First-principles data

Calculations on Rb3Cr2PuSe6 (C2/m) with r²SCAN+rVV10 yield a site moments (Cr) of 3.04 μB and a site moments (Pu) of 4.79 μB. With r²SCAN+rVV10, we obtain for RbTlPaBr6 (P-31c) a site moments (Pa) of 0.97 μB. With r²SCAN+U, we obtain for NaCrF6 (P-1) a site moments (Cr) of 0.86 μB. Calculations on Li2Mg3MnO6 (C2/m) with r²SCAN+U yield a site moments (Mn) of 2.68 μB. Calculations on Cr4ZnGaC2 (P-6m2) with r²SCAN yield a site moments (Zn) of -0.04 μB and a site moments (Ga) of 0.09 μB. With r²SCAN, we obtain for LiAc3Ru2O9 (P-3m1) a site moments (Ru) of 1.10 μB. With r²SCAN+U, we obtain for Li2Ni3SbO8 (R-3) a site moments (Ni) of 0.99 μB. With r²SCAN, we obtain for Fe7Rh (Im-3m) a site moments (Rh) of 0.90 μB. Calculations on Ta4VMn5 (P4/mmm) with r²SCAN yield a site moments (V) of -1.89 μB. Calculations on Fe6BP (C2) with r²SCAN yield a site moments (B) of -0.22 μB and a site moments (P) of -0.08 μB. Calculations on BaCa2MnCl8 (P2/m) with r²SCAN+U+rVV10 yield a site moments (Mn) of 4.51 μB. Calculations on Tutton salt Rb2Co(SeO4)2·6H2O with r²SCAN+U yield a site moments (Co) of 2.64 μB.